{"compound": "Sm₂AgIn₃", "space_group": "P3m1", "method": "r2SCAN", "remark": "4f moments left out", "magnetic moment [μB per formula unit]": 0.00}
{"compound": "Sm₆Cu₁₆Al₇", "space_group": "R3m", "method": "r2SCAN", "remark": "4f moments left out", "magnetic moment [μB per formula unit]": 0.00}
{"compound": "TiWCo₄", "space_group": "F-43m", "method": "SCAN", "total magnetic moment per formula unit [μB]": 6.40}
{"compound": "NiGe₅As₄", "space_group": "I-4", "method": "HSE06", "magnetic moment [μB/formula unit]": 0.00}
{"compound": "Y₂MnCu₄As₃", "space_group": "P-4m2", "method": "r2SCAN", "remark": "another spin order may be lower", "magnetic moment [μB/formula unit]": 4.20}
{"compound": "CoNiCu₄", "space_group": "P4/mmm", "method": "r²SCAN+rVV10", "remark": "another spin order may be lower", "net moment [μB/formula unit]": 1.77}
{"compound": "ZrSiO4", "space_group": "I41/amd", "method": "PBE0", "total magnetic moment [μB per formula unit]": 0.00}
{"compound": "Ba₂NiTiO₆", "space_group": "R-3m", "method": "r2SCAN", "total spin moment per formula unit [μB]": 0.00}
{"compound": "La₄Ni₃Pt₃Mn₂Si₈", "space_group": "C2", "method": "N12", "remark": "another spin order may be lower", "net magnetic moment [μB per formula unit]": 4.88}
{"compound": "Ba₂OSe", "space_group": "R-3m", "method": "r²SCAN+rVV10", "magnetic moment per formula unit [μB]": 0.00}
{"compound": "TlDyS2", "space_group": "R-3m", "method": "HSE06", "remark": "4f moments left out", "total spin moment [μB per formula unit]": 0.00}
{"compound": "La₇Ti₈RuSb₈O₄₈", "space_group": "C2", "method": "r²SCANh", "net magnetic moment [μB per formula unit]": 3.00}